We ran HSE06 on an O vacancy defect in barium zincate (space group P3_121) (remark: further charges may be stable) and found that its transition level above valence band (+2/+1) is 2.06 eV, its transition level below conduction band (+2/+1) is 1.88 eV, its transition level above valence band (+1/0) is 2.33 eV and its transition level below conduction band (+1/0) is 1.61 eV. We ran r²SCAN with HSE06 band edges on an interstitial H atom in wolframite-type indium vanadate (space group P2/c) and found that its transition level above valence band (+1/0) is 2.39 eV and its transition level below conduction band (+1/0) is 0.65 eV. When a C-on-N substitution in sinoite (disilicon dinitride oxide) is calculated with HSE06, the transition level above valence band (+1/0) is 0.13 eV, the transition level below conduction band (+1/0) is 6.48 eV, the transition level above valence band (0/-1) is 2.68 eV and the transition level below conduction band (0/-1) is 3.92 eV. When Hf on Zr's site next to interstitial F in monoclinic ZrO2 (space group P21/c) is calculated with PBE0 (remark: Hf_Zr–F_i can rearrange into a lower defect), the transition level above valence band (0/-1) is 1.56 eV. We ran HSE06 on interstitial Se in Rb2AgAs3Se6 (space group P2_1/c) (remark: further charges may be stable) and found that its transition level above valence band (0/-2) is 1.47 eV and its transition level below conduction band (0/-2) is 0.67 eV. When a La-on-Sr substitution in tetragonal perovskite strontium stannate is calculated with r²SCAN with HSE06 band edges, the transition level above valence band (+1/0) is 3.46 eV and the transition level below conduction band (+1/0) is 0.01 eV. We ran HSE06 on Sc on Mg's site in MgTe (space group F-43m) and found that its transition level above valence band (+1/0) is 2.34 eV and its transition level below conduction band (+1/0) is 0.99 eV. When Y on La's site next to interstitial O in hexagonal La2O3 (space group P-3m1) is calculated with HSE06, the transition level above valence band (+2/0) is 1.10 eV, the transition level below conduction band (+2/0) is 4.21 eV, the transition level above valence band (0/-2) is 2.30 eV and the transition level below conduction band (0/-2) is 3.01 eV. When Cd vacancy in MgCdZn2Se4 (space group I-42m) is calculated with r²SCAN+rVV10 with HSE06 band edges (remark: further charges may be stable), the transition level above valence band (-1/-2) is 1.27 eV and the transition level below conduction band (-1/-2) is 1.16 eV. When an interstitial H atom in SrAs2O6 (space group P-31m) is calculated with r²SCAN with HSE06 band edges, the transition level above valence band (+1/-1) is 4.59 eV and the transition level below conduction band (+1/-1) is 1.00 eV. When an O-on-P substitution in Zn7P10 (space group Fdd2) (site 16b at 0.08 0.25 0.21) is calculated with r²SCAN with HSE06 band edges, the transition level above valence band (+1/-1) is 1.49 eV and the transition level below conduction band (+1/-1) is 0.62 eV. We ran r²SCAN with HSE06 band edges on an Al-on-Zn substitution in ordered Mg0.5Cd0.25Zn0.25O (space group I-42m) (remark: further charges may be stable) and found that its transition level above valence band (+1/0) is 2.92 eV and its transition level below conduction band (+1/0) is 0.07 eV. We ran HSE06 on a S-on-P substitution in Cu4SnP10 (space group R3m) (site 9b at 0.16 0.84 0.83) and found that its transition level above valence band (+1/0) is 1.03 eV and its transition level below conduction band (+1/0) is 0.01 eV. We ran HSE06 on a N-on-O substitution in aragonite-type strontium carbonate (site 4c at 0.1 0.25 0.59) (remark: further charges may be stable) and found that its transition level above valence band (0/-1) is 3.06 eV and its transition level below conduction band (0/-1) is 3.38 eV. We ran HSE06 on an interstitial H atom in Cu2CdSiTe2Se2 (space group Fmm2) and found that its transition level above valence band (+1/-1) is 0.56 eV and its transition level below conduction band (+1/-1) is 0.62 eV. We ran r²SCAN with HSE06 band edges on an interstitial H atom in MgGa2SiN4 (space group I-42m) and found that its transition level above valence band (+1/-1) is 3.15 eV and its transition level below conduction band (+1/-1) is 1.04 eV. When an Al-on-Si substitution in Ag2ZnSiTe4 (space group I-4) is calculated with r²SCAN+rVV10 with HSE06 band edges, the transition level above valence band (0/-1) is 0.04 eV and the transition level below conduction band (0/-1) is 1.51 eV. We ran HSE06 on an O vacancy defect in La2Ti3O9 (space group C2/m) (site 2c at 0 0 0.5) (remark: further charges may be stable; The perfect crystal gains by a distortion that a defect or a carrier set off in another calculation, so it is probably unstable at 0 K, and these numbers are for the undistorted form) and found that its transition level above valence band (+2/+1) is 3.56 eV, its transition level below conduction band (+2/+1) is 0.00 eV, its transition level above valence band (+1/0) is 3.56 eV and its transition level below conduction band (+1/0) is 0.00 eV. We ran r²SCAN with HSE06 band edges on a Cl-on-O substitution in Mg2Te2O7 (space group Cm) (site 4b at 0.39 0.19 0.68) and found that its transition level above valence band (+1/-1) is 2.38 eV and its transition level below conduction band (+1/-1) is 2.11 eV. We ran DD-RSH-CAM on an interstitial H atom in Ra2In2O5 (space group Ima2) and found that its transition level above valence band (+1/0) is 2.83 eV and its transition level below conduction band (+1/0) is 0.01 eV. We ran r2SCAN on an interstitial K atom in melt-quenched amorphous Al25Hf12.5O62.5 (mean over sites) (remark: the same calculation in HSE06 failed its lab check; a learned potential made the glass) and found that its transition level above valence band (+1/0) is 4.20 eV. When an interstitial Cu atom in rhombohedral aluminium fluoride is calculated with r²SCAN with HSE06 band edges, the transition level above valence band (+2/+1) is 2.83 eV, the transition level below conduction band (+2/+1) is 7.68 eV, the transition level above valence band (+1/0) is 8.91 eV, the transition level below conduction band (+1/0) is 1.60 eV, the transition level above valence band (0/-1) is 9.23 eV and the transition level below conduction band (0/-1) is 1.28 eV. We ran r²SCAN with HSE06 band edges on C on O's site in Sc2(SeO3)3 (space group P63/m) (site 12i at 0.17 0.75 0.58) (remark: further charges may be stable) and found that its transition level above valence band (-1/-2) is 3.80 eV. We ran r²SCAN with HSE06 band edges on a Mg-on-La substitution in lanthanum oxyselenide (space group P-3m1) (remark: further charges may be stable) and found that its transition level above valence band (0/-1) is 0.56 eV and its transition level below conduction band (0/-1) is 2.82 eV. We ran r²SCAN+rVV10 with HSE06 band edges on Co on Zn's site in CaZn2Sb2 (space group P-3m1) (remark: further charges may be stable) and found that its transition level above valence band (0/-1) is 0.10 eV and its transition level below conduction band (0/-1) is 0.41 eV. We ran r²SCAN with HSE06 band edges on interstitial Li in LiCa7Ge3H3 (space group Pnma) and found that its transition level above valence band (+1/0) is 1.23 eV and its transition level below conduction band (+1/0) is 0.01 eV. We ran r²SCAN with HSE06 band edges on a C-on-Sb substitution in ordered AlSb0.125As0.875 (space group F-43m) and found that its transition level above valence band (0/-1) is 0.08 eV and its transition level below conduction band (0/-1) is 1.57 eV. When an O vacancy defect in BaBiSbO6 (space group P-31c) is calculated with r²SCAN with HSE06 band edges (remark: further charges may be stable), the transition level above valence band (+2/+1) is 1.57 eV, the transition level below conduction band (+2/+1) is 1.79 eV, the transition level above valence band (+1/0) is 1.86 eV and the transition level below conduction band (+1/0) is 1.50 eV. We ran DD-RSH-CAM on interstitial Nb in fergusonite lutetium niobate and found that its transition level above valence band (+2/+1) is 3.65 eV, its transition level below conduction band (+2/+1) is 2.64 eV, its transition level above valence band (+1/0) is 4.58 eV, its transition level below conduction band (+1/0) is 1.72 eV, its transition level above valence band (0/-1) is 4.97 eV and its transition level below conduction band (0/-1) is 1.32 eV. We ran DD-RSH-CAM on an interstitial H atom in inverse spinel zinc orthostannate (space group Imma) and found that its transition level above valence band (+1/0) is 4.28 eV and its transition level below conduction band (+1/0) is 0.03 eV. We ran r²SCAN+rVV10 with HSE06 band edges on a Dy-on-In substitution in InAsS3 (space group Pnma) (remark: 4f levels left out) and found that its transition level above valence band (+2/0) is 0.23 eV and its transition level below conduction band (+2/0) is 1.42 eV. We ran HSE06 on a C–vacancy defect pair (C_As–Vac_Al) in aluminum arsenide (remark: C_As–v_Al can rearrange into a lower defect) and found that its transition level above valence band (-1/-2) is 0.97 eV, its transition level below conduction band (-1/-2) is 1.12 eV, its transition level above valence band (-2/-3) is 1.31 eV and its transition level below conduction band (-2/-3) is 0.78 eV.